CeNaNTe (P4/nmm) / HSE06 / calculated smallest direct band-gap energy Eg,dir 1.52 eV
ZnKP (R-3m) / HSE06 / calculated smallest direct band-gap energy Eg,dir 1.26 eV
Na4GeO3 (Cc) / r²SCAN / calculated smallest direct band-gap energy Eg,dir 2.43 eV
NbRb2ClF6 (Fmm2) / HSE06+D3 / calculated smallest direct band-gap energy Eg,dir 5.11 eV / density 3.05 g/cm3
RhTlCs2F6 (Fm-3m) / HSE06 / calculated smallest direct band-gap energy Eg,dir 4.36 eV
TaO2(ClO2) (P21) / HSE06 / calculated smallest direct band-gap energy Eg,dir 3.99 eV
dysprosium pyrogermanate (Dy2Ge2O7) (P2_1/c), no spin / r²SCAN (remark: 4f levels left out) / calculated smallest direct band-gap energy Eg,dir 4.28 eV
CuAg3Br4 (Pm-3m) / HSE06 / calculated smallest direct band-gap energy Eg,dir 3.30 eV
ZnGeAsP (I2_12_12_1) / HSE06 / calculated smallest direct band-gap energy Eg,dir 1.63 eV / density 4.73 g/cm3 / energy relative to competing phases 7 meV/atom
lithium niobate (LiNbO3) (Cmcm) / HSE06 / calculated smallest direct band-gap energy Eg,dir 3.76 eV; vs measured: LiNbO3 (R3c): smallest direct gap = 3.8 eV (single crystal, optical absorption)
Pt3BrCl5 (Cm) / HSE06 / calculated smallest direct band-gap energy Eg,dir 2.46 eV
Cd2Cl5CN (Cm) / HSE06 / calculated smallest direct band-gap energy Eg,dir 3.73 eV
KNbB2O6 (Cm) / HSE06 / calculated smallest direct band-gap energy Eg,dir 5.41 eV
WPb2SrO6 (P2_1/c) / PBE / calculated smallest direct band-gap energy Eg,dir 2.20 eV
AuLi5O4 (C2/m) / r2SCANh / calculated smallest direct band-gap energy Eg,dir 3.45 eV / density 4.89 g/cm3 / energy relative to competing phases -17 meV/atom
Na4CuF5 (R-3m) / HSE06 / calculated smallest direct band-gap energy Eg,dir 5.05 eV
Pb3PF11 (P1) / HSE06 / calculated smallest direct band-gap energy Eg,dir 6.41 eV
CrFeNaO4 (Pc) / r2SCAN+U / calculated smallest direct band-gap energy Eg,dir 0.86 eV
Ta2AcLaO8 (I-4) / HSE06 / calculated smallest direct band-gap energy Eg,dir 6.52 eV
LuCsO2 (R-3m) / r2SCANh / calculated smallest direct band-gap energy Eg,dir 3.89 eV / density 8.01 g/cm3 / energy relative to competing phases 4 meV/atom; vs measured: LuCsO2 (phase not stated): density = 7.8 g/cm³
Li7N2Cl (Cm) / r2SCANh / calculated smallest direct band-gap energy Eg,dir 2.96 eV / density 1.49 g/cm3 / energy relative to competing phases 64 meV/atom
copper(I) iodide (CuI) (Pbam) / HSE06 / calculated smallest direct band-gap energy Eg,dir 2.75 eV; vs measured: CuI (F-43m): band gap = 3.0 eV (approximate)
BaZn2P2 (P-3m1) / HSE06 / calculated smallest direct band-gap energy Eg,dir 1.61 eV
barium antimonate (BaSb2O6) (P6_3/mcm) / HSE06 / calculated smallest direct band-gap energy Eg,dir 5.07 eV